Computed values

[r2SCAN] Ag3RuF7 in Cm: total magnetic moment per formula unit = 0.00 μB
[r2SCAN+rVV10] As1 Si1 Ti1 in #129: magnetic moment = 0.00 μB/formula unit
[PBEsol] VFeAu in P4/nmm (remark: the magnetic order is undecided): magnetic moment = 0.68 μB/formula unit
[WC] Fe2 Pd1 Pt1 in #99 (remark: another spin order may be lower): total spin moment = 6.23 μB/formula unit
[HSE06] tetragonal KCrF3 (remark: other calculations of this phase find no net moment): total spin moment = 4.0 μB/formula unit
[r2SCAN] BiInTe2 in Fd-3m: total magnetic moment per formula unit = 0.00 μB
[r2SCAN] Mn7 O12 Si1 in #142: magnetic moment = 29.0 μB/formula unit
[revTPSS] Au1 C2 Pt1 Ti3 in #10: net magnetic moment = 0.00 μB per formula unit